First-principles data

RuZrSc in Cmcm by r2SCAN => calculated band gap 0.00 eV